Computed values

When C<sub>8</sub>H<sub>2</sub>Br<sub>4</sub>S<sub>2</sub> (C2/c) is calculated with r2SCAN+rVV10, the C 2p PDOS per atom integrated over occupied states is 3.0, the H 1s PDOS per atom integrated over occupied states is 0.7, the band center ε_1s − E<sub>VBM</sub> of occupied H states is -6.94 eV, the S 3p PDOS per atom integrated over occupied states is 3.8, the band center ε_3p − E<sub>VBM</sub> of occupied S states is -4.17 eV and the Br 4p PDOS per atom integrated over occupied states is 5.0.
When In<sub>3</sub>NpCl<sub>7</sub> (Cm) is calculated with r2SCAN+U, the In 5s PDOS per atom integrated over occupied states is 1.9, the band center ε_5s − E<sub>VBM</sub> of occupied In states is -2.05 eV, the In 5p PDOS per atom integrated over occupied states is 0.8, the Np 6d PDOS per atom integrated over occupied states is 2.1, the Np 5f PDOS per atom integrated over occupied states is 3.8 and the band center ε_5f − E<sub>VBM</sub> of occupied Np states is -2.01 eV.
When YCo<sub>2</sub>RuGa<sub>4</sub> (R-3m) is calculated with r²SCAN, the Ga 4s PDOS per atom integrated over occupied states is 1.1, the Ga 4s-band center vs. E<sub>F</sub> (occupied states) is -7.03 eV, the Ga 4p PDOS per atom integrated over occupied states is 2.2 and the Ga 4p-band center vs. E<sub>F</sub> (occupied states) is -3.53 eV.
We ran r²SCAN on CaLaNi<sub>2</sub>Al<sub>4</sub> (Amm2) and found that its La 5d PDOS per atom integrated over occupied states is 2.3, its La 5d-band center vs. E<sub>F</sub> (occupied states) is -2.06 eV, its La 4f PDOS per atom integrated over occupied states is 0.2, its La 4f-band center vs. E<sub>F</sub> (occupied states) is -1.53 eV, its Ni 3d PDOS per atom integrated over occupied states is 8.9 and its Ni 3d-band center vs. E<sub>F</sub> (occupied states) is -2.08 eV.